Calculated properties

Crystal; Symmetry; Theory; Result
Sr2AgZn; Fm-3m; r2SCAN; "first-neighbor distance r(Sr–Ag) 3.37 Å; first-neighbor distance r(Sr–Zn) 3.37 Å"
tetragonal Mo5NbTa2; I4/mmm, no. 139; r2SCAN; "minimum Mo–Mo interatomic distance 2.76 Å; first-neighbor distance r(Nb–Mo) 2.76 Å; first-neighbor distance r(Ta–Mo) 2.78 Å"
orthorhombic Al2CuBa; Cmcm, no. 63; r2SCAN; "first-neighbor distance r(Cu–Al) 2.49 Å; first-neighbor distance r(Ba–Cu) 3.43 Å"
orthorhombic ThSr2BaSe7; Imm2, no. 44; r2SCAN+rVV10; "minimum Se–Se interatomic distance 2.38 Å; first-neighbor distance r(Th–Se) 2.91 Å; first-neighbor distance r(Sr–Se) 3.23 Å; first-neighbor distance r(Ba–Se) 3.24 Å"
monoclinic InNi2Mg3La2; Cm, no. 8; r2SCAN; "first-neighbor distance r(La–Ni) 2.58 Å; first-neighbor distance r(Mg–Ni) 2.72 Å; first-neighbor distance r(Ni–In) 2.73 Å"
tetragonal AuCo2La5; I4/mcm, no. 140; r2SCAN; "first-neighbor distance r(La–Co) 2.96 Å; first-neighbor distance r(La–Au) 3.37 Å"
tetragonal ZnAu6Mg2; P4_2/mnm, no. 136; r2SCAN; "first-neighbor distance r(Au–Zn) 2.66 Å; first-neighbor distance r(Mg–Au) 2.77 Å"
orthorhombic AuAgHf2; Pmma, no. 51; r2SCAN; "first-neighbor distance r(Hf–Au) 2.84 Å; minimum Ag–Ag interatomic distance 2.86 Å"
orthorhombic Ga4PdCa; Pmma, no. 51; r2SCAN; "first-neighbor distance r(Pd–Ga) 2.41 Å; first-neighbor distance r(Ca–Pd) 2.95 Å"
Tb6Br7; C2/m; r2SCAN+rVV10; first-neighbor distance r(Tb–Br) 2.81 Å
YSc2O4; Cmcm; r2SCAN; "first-neighbor distance r(Sc–O) 2.08 Å; first-neighbor distance r(Y–O) 2.27 Å"
hexagonal LaSrSi4N7; P6_3mc, no. 186; r2SCAN; "first-neighbor distance r(Si–N) 1.70 Å; first-neighbor distance r(La–N) 2.43 Å; first-neighbor distance r(Sr–N) 2.92 Å"
monoclinic PtPd3Li4O8; C2/m, no. 12; r2SCAN; "first-neighbor distance r(Pd–O) 2.02 Å; first-neighbor distance r(Pt–O) 2.02 Å; first-neighbor distance r(Li–O) 2.07 Å"
hexagonal InPt2Dy; P6_3/mmc, no. 194; r2SCAN; "first-neighbor distance r(Pt–In) 2.75 Å; first-neighbor distance r(Dy–Pt) 2.98 Å"
SrBi15Ti12O48; P1; r2SCAN; "first-neighbor distance r(Ti–O) 1.74 Å; first-neighbor distance r(Bi–O) 2.19 Å; first-neighbor distance r(Sr–O) 2.49 Å"
tetragonal Pd2SrO4; I4_1/a, no. 88; r2SCAN; "first-neighbor distance r(Pd–O) 1.96 Å; first-neighbor distance r(Sr–O) 2.55 Å"